Calculated properties

With r2SCAN, we obtain for Zr2Co12As7 (P-6) an energy above hull of 16 meV/atom, a cohesive energy of 4.54 eV/atom, a states at Fermi level of 0.23 per eV per atom, an unenhanced Sommerfeld coefficient of 11.3 mJ/(mol K²) and a density of 8.66 g/cm³.
Calculations on Ta3VW4 (P4/mmm, tetragonal) with PBEsol+DMFT yield an electronic heat capacity coefficient γ of 15.144 mJ/(mol K²).
Calculations on Rh5Ga2Ge (Pbam) with r2SCAN yield an energy above hull of 0.0 meV/atom, a cohesive energy of 5.16 eV/atom, a states at Fermi level of 0.45 per eV per atom, an unenhanced Sommerfeld coefficient of 8.40 mJ/(mol K²) and a density of 10.95 g/cm³.
Calculations on NbNiAs (P-62m) (on the lattice of MoNiAs) with PBEsol+DMFT yield an electronic heat capacity coefficient γ of 4.299 mJ/(mol K²).
Calculations on Zr2VSe4 (C2/m, monoclinic) with r2SCAN yield an energy above hull of 13 meV/atom, a cohesive energy of 5.16 eV/atom, a states at Fermi level of 0.38 per eV per atom, an unenhanced Sommerfeld coefficient of 6.23 mJ/(mol K²) and a density of 6.00 g/cm³.
With r²SCAN+rVV10, we obtain for Sn3Te4 (R-3m) an energy above hull of 0.0 meV/atom, a cohesive energy of 3.17 eV/atom, a states at Fermi level of 0.56 per eV per atom, an unenhanced Sommerfeld coefficient of 9.17 mJ/(mol K²), a density of 6.44 g/cm³ and a formation energy with spin-orbit coupling of -0.246 eV/atom.
With r2SCAN, we obtain for K3Ta3Si2O13 (P-62m, hexagonal) an isochoric heat capacity (50 K) of 76 J/(mol K), an isochoric heat capacity (100 K) of 185 J/(mol K), an isochoric heat capacity (200 K) of 317 J/(mol K), an isochoric heat capacity (298 K) of 388 J/(mol K), an isochoric heat capacity (600 K) of 475 J/(mol K) and an isochoric heat capacity (1000 K) of 504 J/(mol K).
With PBEsol+DMFT, we obtain for MoNi3 (P63/mmc) an electronic heat capacity coefficient γ of 12.816 mJ/(mol K²).
With PBEsol+DMFT, we obtain for the (11-20) surface of NiSnSb2 (P3m1) (6.1 Å film) an electronic heat capacity coefficient γ of 9.600 mJ/(mol K²).
With r2SCAN, we obtain for Sr3Pd2Zn4 (C2/m, monoclinic) an energy above hull of 16 meV/atom, a cohesive energy of 2.61 eV/atom, a states at Fermi level of 0.49 per eV per atom, an unenhanced Sommerfeld coefficient of 10.44 mJ/(mol K²) and a density of 5.58 g/cm³.
With r²SCAN+rVV10, we obtain for melt-quenched amorphous SnO2-ZnO-WO3 (26 mol% ZnO and 7 mol% WO3, balance SnO2) (remark: a learned potential made the glass) a vibrational entropy at 300 K of 2.48 k_B per atom and a zero-point energy of 67.4 meV/atom.
With r2SCAN, we obtain for Ra6NpO8 (Fm-3m, cubic) an energy above hull of 50 meV/atom, a cohesive energy of 5.15 eV/atom, a states at Fermi level of 0.09 per eV per atom, an unenhanced Sommerfeld coefficient of 3.3 mJ/(mol K²), a density of 8.05 g/cm³ and a formation energy with spin-orbit coupling of -2.771 eV/atom.
With r2SCAN, we obtain for Y4AgAl3 (P4/mmm, tetragonal) an energy above hull of 32 meV/atom, a cohesive energy of 4.17 eV/atom, a states at Fermi level of 0.56 per eV per atom, an unenhanced Sommerfeld coefficient of 10.56 mJ/(mol K²) and a density of 4.79 g/cm³.
Calculations on Sc2Pd3Au2 (C2/m) with r2SCAN yield an energy above hull of 43 meV/atom, a cohesive energy of 4.73 eV/atom, a states at Fermi level of 0.40 per eV per atom, an unenhanced Sommerfeld coefficient of 6.51 mJ/(mol K²), a density of 11.33 g/cm³ and a formation energy with spin-orbit coupling of -0.857 eV/atom.
Calculations on Ba2ZnAl4Ge3 (P-4m2, tetragonal) with r2SCAN yield an energy above hull of 92 meV/atom, a cohesive energy of 3.51 eV/atom, a states at Fermi level of 0.25 per eV per atom, an unenhanced Sommerfeld coefficient of 5.9 mJ/(mol K²) and a density of 4.87 g/cm³.
Calculations on Ti3InN (Cmcm, orthorhombic) with r2SCAN yield an isochoric heat capacity (50 K) of 17.5 J/(mol K), an isochoric heat capacity (100 K) of 52.5 J/(mol K), an isochoric heat capacity (200 K) of 90.0 J/(mol K), an isochoric heat capacity (298 K) of 105.5 J/(mol K), an isochoric heat capacity (600 K) of 119.0 J/(mol K) and an isochoric heat capacity (1000 K) of 122.5 J/(mol K).
With r2SCAN, we obtain for ScAgIn2 (P4/mmm, tetragonal) an energy above hull of 29 meV/atom, a cohesive energy of 3.28 eV/atom, a states at Fermi level of 0.56 per eV per atom, an unenhanced Sommerfeld coefficient of 5.32 mJ/(mol K²) and a density of 7.56 g/cm³.
With PBEsol+DMFT, we obtain for ScNi2B2C (I4/mmm, tetragonal) an electronic heat capacity coefficient γ of 9.564 mJ/(mol K²).
With r²SCAN, quasi-harmonic to first order, at constant pressure, with the electrons' part, if any, we obtain for CaScPd2 (Fm-3m, cubic) a heat capacity at constant pressure at 300 K by r2SCAN of 100.8 J/(mol K).
With r2SCAN, we obtain for CaCu2Al3 (Cmcm, orthorhombic) an energy above hull of 22 meV/atom, a cohesive energy of 3.78 eV/atom, a states at Fermi level of 0.17 per eV per atom, an unenhanced Sommerfeld coefficient of 2.34 mJ/(mol K²) and a density of 3.93 g/cm³.
With r2SCAN, we obtain for Fe7Co2 (P-3m1) an energy above hull of 11 meV/atom, a cohesive energy of 4.79 eV/atom, a states at Fermi level of 0.33 per eV per atom, an unenhanced Sommerfeld coefficient of 7.11 mJ/(mol K²) and a density of 8.19 g/cm³.
Calculations on YScPt2 (P2_1/m, monoclinic) with r2SCAN yield an energy above hull of 49 meV/atom, a cohesive energy of 6.17 eV/atom, a states at Fermi level of 0.54 per eV per atom, an unenhanced Sommerfeld coefficient of 5.08 mJ/(mol K²), a density of 10.97 g/cm³ and a formation energy with spin-orbit coupling of -1.264 eV/atom.
With r2SCAN, we obtain for Sc4RhAg (F-43m, cubic) an energy above hull of 0.0 meV/atom, a cohesive energy of 4.55 eV/atom, a states at Fermi level of 0.87 per eV per atom, an unenhanced Sommerfeld coefficient of 12.24 mJ/(mol K²) and a density of 5.24 g/cm³.
With PBEsol+DMFT, we obtain for VW (Fd-3m, cubic) an electronic heat capacity coefficient γ of 5.706 mJ/(mol K²).